Calculated properties

## Ag₇Zn₃ in C2/m, #12
r2SCAN results
cell volume V (20 atoms): 326.2 Å³

## TaCl₃Br in C2/m, #12
HSE06+D3 results
unit-cell volume: 543.9 Å³
number of formula units Z: 4

## Ag₃Mn₃TiS₈ in R-3m, #166
r2SCAN results
conventional cell volume (hexagonal axes, 45 atoms): 830.2 Å³

## Li2HgSiSe4 in Fmm2
HSE06 results
unit-cell volume (Z = 4): 767.7 Å³

## Sc₁₀Ga₃Te₃ in P-62m, #189
r2SCAN results
unit-cell volume (Z = 1): 346.7 Å³

## ScMoV₄ in F-43m, #216
HISS results
conventional cell volume (24 atoms): 354.1 Å³
volume per atom: 14.76 Å³

## Mn₃Pt₄In in I4/mmm, #139
PBEsol results
remark: not the ground state
cell volume V (16 atoms): 240.5 Å³
volume per atom: 15.03 Å³

## Hf₂S₄Br₃Cl in P1, #1
SevenNet-0+D3(BJ) (machine-learned potential) results
volume of the unit cell: 242.8 Å³
number of formula units Z: 1

## BaCaO₂ in P4/mmm, #123
PBE results
volume of the conventional unit cell: 74.83 Å³
number of atoms in the cell: 4

## Na2O in Fm-3m
r2SCAN results
cell volume: 165.5 Å³
number of atoms in the cell: 12
volume per atom: 13.79 Å³

## CaTlInPbBr₆ in R3, #146
PBEsol results
volume of the conventional unit cell (hexagonal axes, 30 atoms): 1069 Å³
volume per atom: 35.62 Å³

## HfFe₄Si₂ in P4₂/mnm, #136
PBE results
unit cell volume (Z = 2): 175.6 Å³

## CrCo in Pm-3m, #221
PBEsol results
remark: doubtful
cell volume: 22.14 Å³
number of atoms in the cell: 2
volume per atom: 11.07 Å³

## AgCu2SiSe4 in I-42m
r2SCAN results
unit-cell volume: 349.9 Å³
number of atoms in the cell: 16

## Na3Sr3AsPSb in P-6
r2SCAN results
volume of the unit cell (9 atoms): 251.2 Å³
volume per atom: 27.91 Å³

## Pt2AlGaGe2 in P-4m2
r²SCAN+SOC results
unit cell volume (6 atoms): 104.9 Å³